Simulation summary

- triclinic NaLiAg8Cl10 (P-1): DFT-PBE volume of the conventional unit cell 434.9 Å³, number of atoms in the cell 20, volume per atom 21.74 Å³
- hexagonal Ti2Sn (P-62m): DFT-HSE06 unit-cell volume 110.3 Å³, number of atoms in the cell 6, volume per atom 18.39 Å³
- monoclinic V2O5 (vanadium pentoxide) (Cc): DFT-r2SCAN unit cell volume (28 atoms) 483.1 Å³
- orthorhombic Hf3B4 (Immm): DFT-r2SCAN volume of the conventional unit cell (Z = 2) 162.4 Å³, volume per atom 11.60 Å³
- Li2BaI4 (I422): DFT-r2SCAN volume of the unit cell (14 atoms) 524.9 Å³, volume per atom 37.49 Å³
- rhombohedral Sb2SeTe2 (R-3m): PBE+D3(BJ) volume of the unit cell (hexagonal axes) 887.8 Å³, number of formula units Z 6
- orthorhombic Y6Ru5Pt (Immm): DFT-r2SCAN conventional cell volume (Z = 2) 473.5 Å³
- orthorhombic Ta6Rh5Pt (Immm): DFT-r2SCAN volume of the unit cell (24 atoms) 376.3 Å³
- MgSb2Se2S2 (P63mc): r²SCAN+rVV10 unit cell volume (14 atoms) 335.4 Å³
- rhombohedral ScI3 (scandium iodide) (R-3): HSE06+D3 cell volume V (hexagonal axes) 854.6 Å³, number of formula units Z 6
- hexagonal ZnTe (zinc telluride) (P6_3mc): DFT (LDA) conventional cell volume (Z = 4) 215.9 Å³
- orthorhombic TaNb2C3 (Immm): DFT-PBE unit cell volume 135.2 Å³, number of formula units Z 2, volume per atom 11.26 Å³
- CsCdAuS2 (Cmme): B3LYP unit cell volume (20 atoms) 640.4 Å³, volume per atom 32.02 Å³
- hexagonal WN (tungsten mononitride) (P6_3mc): DFT-PBE unit cell volume 47.45 Å³, number of formula units Z 2
- tetragonal UTc2Cu (P4/mmm): DFT-r2SCAN conventional cell volume 61.60 Å³, number of atoms in the cell 4
- tetragonal KRh2P2 (I4/mmm): DFT-PBEsol cell volume 194.3 Å³, number of atoms in the cell 10
- tetragonal Mg2Co3Ni3C2 (P-4m2): MACE-MPA-0 (machine-learned potential) conventional cell volume (10 atoms) 108.7 Å³
- tetragonal KAg2SbSe4 (I-42m): PET-OMat-S (machine-learned potential) volume of the unit cell (Z = 2) 485.6 Å³
- tetragonal Y2OsAgC (P4/mmm): MS-PBEl cell volume (5 atoms) 97.09 Å³
- tetragonal CuCd2AlS4 (I-4): DFT-HSE06 (remark: doubtful: two programs disagree under PBEsol) unit cell volume 349.0 Å³, number of formula units Z 2
- cubic NbFe3Ni12 (Im-3m): DFT-r2SCAN unit cell volume 357.4 Å³, number of atoms in the cell 32
- alpha-quartz SiO2 (P3221): PET-MAD-S 1.6 (machine-learned potential) unit cell volume 113.8 Å³, number of formula units Z 3
- L12 Pd3Sn (Pm-3m): DFT-r2SCAN volume of the unit cell (Z = 1) 64.09 Å³
- LiCaSb (Pnma): DFT-r2SCAN unit cell volume (12 atoms) 294.7 Å³